First-principles data

When the GaInS₃ (010) surface (Cmc2₁) is calculated with r2SCAN+rVV10, the E_surf is 0.1 J/m2. When the Pt₃TmSi₂ (113̄) surface (C2/m) is calculated with DFT (r2SCAN), the E_surf is 1.3 J/m2. We ran r2SCAN+rVV10 on the SnZnCuAgTe₄ (211) surface (I4̄) and found that its E_surf is 0.5 J/m2. We ran DFT (r2SCAN) on the Sc₆Se₅S (101̄) surface (C2/m) (Sc-terminated, with Sc₄Se₅S beneath) and found that its E_surf is 0.6 J/m2. We ran DFT (r2SCAN) on the (100) surface of ZrTaOs (Imma) and found that its E_surf is 2.8 J/m2. When the pyrochlore Hf₂La₂O₇ (331) surface is calculated with DFT (r2SCAN) (remark: may be polar), the E_surf is 1.4 J/m2. When the (11-1) surface of Cs16PbHg7I8Br24 (Cm) is calculated with DFT (r2SCAN) (remark: perhaps lowered by a distortion), the E_surf is 0.1 J/m2. When the (210) surface of Mg3CdTe4 (P-43m) is calculated with r2SCAN+rVV10, the E_surf is 0.5 J/m2.